First-principles data

| formula | space group | functional | vibrational free energy at 50 K [meV/atom] | vibrational free energy at 100 K [meV/atom] | vibrational free energy at 200 K [meV/atom] | vibrational free energy at 298 K [meV/atom] | vibrational free energy at 600 K [meV/atom] | vibrational free energy at 1000 K [meV/atom] |
|---|---|---|---|---|---|---|---|---|
| tetragonal Sc4Cu3Ba3O12 | I4/mcm | r²SCAN | 56 | 54 | 43 | 23 | -75 | -261 |
| tetragonal ordered Ba0.25Sr2.75AlO4F | P422 | r²SCAN | 55 | 53 | 40 | 19 | -83 | -276 |
| orthorhombic CoKCs2Cl6 | Immm | r2SCAN+U+rVV10 | 22 | 15 | -14 | -53 | -219 | -497 |
| orthorhombic MnGdGe2O7 | Cmme | r2SCAN+U | 73 | 71 | 63 | 48 | -33 | -194 |
| trigonal V2Sc4O9 | P-3c1 | r2SCAN+U | 67 | 66 | 60 | 46 | -32 | -192 |
| BaSc3(BO3)4 | R32 | r²SCAN | 91 | 89 | 82 | 68 | -8 | -159 |
| ZnBe2S3 | Fdd2 | r²SCAN | 62 | 61 | 52 | 36 | -51 | -223 |
| orthorhombic Fe2CuSr3O8 | Pmm2 | r2SCAN+U | 52 | 51 | 39 | 20 | -80 | -269 |
| rocksalt NaI | - | r2SCAN+rVV10 | 16 | 8 | -24 | -67 | -245 | -541 |
| trigonal PtBaSbO6 | P312 | r²SCAN | 64 | 61 | 50 | 31 | -64 | -245 |
| hexagonal CdSrAsH | P6_3mc | r²SCAN | 55 | 50 | 31 | 2 | -123 | -345 |
| tetragonal Cu3AgO4 | P4_2/m | r²SCAN | 58 | 55 | 44 | 24 | -74 | -261 |
| rhombohedral CdK4As2 | R-3m | r2SCAN+rVV10 | 18 | 10 | -20 | -62 | -235 | -525 |
| rhombohedral ScAsO3 | R3m | r²SCAN | 67 | 65 | 56 | 39 | -49 | -220 |
| cubic InZnF3 | Pm-3m | r²SCAN | 31 | 26 | 4 | -29 | -171 | -418 |
| orthorhombic LaBO3 | - | r²SCAN | 90 | 88 | 79 | 64 | -17 | -175 |
| trigonal Ru2ZnO6 | P321 | r²SCAN | 70 | 69 | 62 | 49 | -28 | -186 |
| KEuPdO3 | C2/m | r²SCAN | 48 | 45 | 31 | 8 | -102 | -306 |
| orthorhombic AgCaP | Pnma | r²SCAN | 30 | 26 | 6 | -25 | -163 | -405 |
| monoclinic Co(HSeO3)2·2H2O | P2_1/c | r2SCAN+U+rVV10 | 154 | 152 | 144 | 130 | 61 | -77 |
| hexagonal LaO3H3 | P6_3/m | r²SCAN | 155 | 154 | 146 | 131 | 55 | -95 |
| monoclinic NaNiSO4F | C2/c | r2SCAN+U | 80 | 78 | 68 | 51 | -35 | -201 |
| SrSnOTe | Pnma | r2SCAN+rVV10 | 31 | 25 | 1 | -33 | -181 | -436 |
| MgPt(BO3)2 | R-3 | r²SCAN | 106 | 105 | 100 | 90 | 31 | -97 |
| LaAl4 | I4/mmm | r²SCAN | 38 | 35 | 19 | -7 | -129 | -350 |
| cubic spinel Zn2GeO4 | Fd-3m | r²SCAN | 66 | 64 | 56 | 40 | -46 | -215 |
| orthorhombic CdHg2Te2Se | Cmc2_1 | r2SCAN+rVV10 | 14 | 4 | -32 | -79 | -269 | -581 |
| tetragonal SnMgCa | P4/nmm | r²SCAN | 27 | 23 | 2 | -30 | -171 | -419 |
| MgInGaSe4 | I-4 | r2SCAN+rVV10 | 29 | 24 | 2 | -31 | -174 | -424 |
| orthorhombic CuAsTe | Pnma | r²SCAN | 25 | 19 | -5 | -40 | -191 | -451 |
| monoclinic ordered CaHf0.5Ti0.5O3 | P2_1/c | r²SCAN | 62 | 61 | 52 | 35 | -52 | -225 |
| PdInF6 | P-1 | r²SCAN | 50 | 47 | 34 | 12 | -95 | -294 |